First-principles data

## orthorhombic CaCuGa (Imm2, orthorhombic)
r2SCAN meta-GGA results
nearest neighbours (Cu–Ga): 2.54 Å
nearest neighbours (Ca–Ga): 3.03 Å
nearest neighbours (Ca–Cu): 3.04 Å

## monoclinic CsTlAgTe2 (C2/m, monoclinic)
r2SCAN+rVV10 results
nearest neighbours (Ag–Te): 2.81 Å
nearest neighbours (Tl–Te): 2.98 Å
nearest neighbours (Cs–Te): 3.82 Å

## orthorhombic NaFe(PO4)F (Pbcn, orthorhombic)
r2SCAN+U results
nearest neighbours (P–O): 1.50 Å
nearest neighbours (Fe–O): 1.91 Å
nearest neighbours (Fe–F): 1.96 Å
nearest neighbours (Na–O): 2.34 Å

## tetragonal Mn2Ir5AlB2 (P4/mbm, tetragonal)
r2SCAN meta-GGA results
nearest neighbours (Ir–B): 2.15 Å
nearest neighbours (Ir–Al): 2.55 Å
nearest neighbours (Mn–B): 2.60 Å

## triclinic Ca2CrWO6 (P-1, triclinic)
r2SCAN+U results
nearest neighbours (W–O): 1.91 Å
nearest neighbours (Cr–O): 1.97 Å
nearest neighbours (Ca–O): 2.30 Å

## hexagonal Y2ZrZn6 (P6/mmm, hexagonal)
r2SCAN meta-GGA results
nearest neighbours (Zn–Zn): 2.49 Å
nearest neighbours (Zr–Zn): 3.01 Å
nearest neighbours (Y–Zn): 3.06 Å

## BaP8 (P-1)
r2SCAN meta-GGA results
nearest neighbours (P–P): 2.17 Å
nearest neighbours (Ba–P): 3.26 Å

## MgPdZn (Imma)
r2SCAN meta-GGA results
nearest neighbours (Zn–Zn): 2.48 Å
nearest neighbours (Pd–Zn): 2.56 Å
nearest neighbours (Mg–Pd): 2.94 Å